Computed values

Within HSE06, Mo7Ge in Pm-3 is found to have a density of states N(E) averaged over approximately EF ± 0.2 eV of 0.525 states/eV per atom.